DFT results

Crystal	Symmetry	Functional	Result
Al2Ni9Sc	P4/mmm, #123	r2SCAN	electric field gradient (EFG) V_zz at scandium nuclei 0.31 ×10²¹ V/m²; EFG asymmetry parameter η at the Sc site 0.00; magnitude of e²qQ/h at the Sc site 1.64 MHz; highest zero-field quadrupole resonance frequency of the Sc nuclei 0.352 MHz; electric field gradient (EFG) V_zz at aluminum nuclei -0.11 ×10²¹ V/m²; EFG asymmetry parameter η at the Al site 0.00
La8Cu2Al	C2/m	r2SCAN	electric field gradient (EFG) V_zz at copper nuclei -3.29 ×10²¹ V/m²; EFG asymmetry parameter η at the Cu site 0.60; magnitude of e²qQ/h at the Cu site 17.5 MHz; highest zero-field quadrupole resonance frequency of the Cu nuclei 9.28 MHz; electric field gradient (EFG) V_zz at aluminum nuclei -1.36 ×10²¹ V/m²; EFG asymmetry parameter η at the Al site 0.49
Ni4ZrMg	F-43m, #216	r2SCAN	electric field gradient (EFG) V_zz at magnesium nuclei 0.00 ×10²¹ V/m²; electric field gradient (EFG) V_zz at zirconium nuclei 0.00 ×10²¹ V/m²; electric field gradient (EFG) V_zz at nickel nuclei -3.81 ×10²¹ V/m²; EFG asymmetry parameter η at the Ni site 0.00; magnitude of e²qQ/h at the Ni site 14.9 MHz; highest zero-field quadrupole resonance frequency of the Ni nuclei 7.46 MHz
SnAgRbBr4	P2_1/m, #11	r²SCAN+rVV10	electric field gradient (EFG) V_zz at tin nuclei -9.82 ×10²¹ V/m²; EFG asymmetry parameter η at the Sn site 0.20
CaSrSi	P-62m, #189	r2SCAN	electric field gradient (EFG) V_zz at strontium nuclei 7.08 ×10²¹ V/m²; EFG asymmetry parameter η at the Sr site 0.14; magnitude of e²qQ/h at the Sr site 52.2 MHz; highest zero-field quadrupole resonance frequency of the Sr nuclei 8.69 MHz; electric field gradient (EFG) V_zz at calcium nuclei 1.45 ×10²¹ V/m²; EFG asymmetry parameter η at the Ca site 0.31
Sn3PtY	Cmmm, #65	r2SCAN	electric field gradient (EFG) V_zz at yttrium nuclei 1.49 ×10²¹ V/m²; EFG asymmetry parameter η at the Y site 0.29
Tl3PaSn2S6	C2/m	r²SCAN+rVV10	electric field gradient (EFG) V_zz at protactinium nuclei 13.2 ×10²¹ V/m²; EFG asymmetry parameter η at the Pa site 0.40; electric field gradient (EFG) V_zz at tin nuclei -0.50 ×10²¹ V/m²; EFG asymmetry parameter η at the Sn site 0.60
Hg2LiCsCl6	R-3, #148	r²SCAN+rVV10	electric field gradient (EFG) V_zz at cesium nuclei -7.87 ×10²¹ V/m²; EFG asymmetry parameter η at the Cs site 0.00; magnitude of e²qQ/h at the Cs site 0.652 MHz; highest zero-field quadrupole resonance frequency of the Cs nuclei 0.140 MHz; electric field gradient (EFG) V_zz at lithium nuclei -0.009 ×10²¹ V/m²; EFG asymmetry parameter η at the Li site 0.01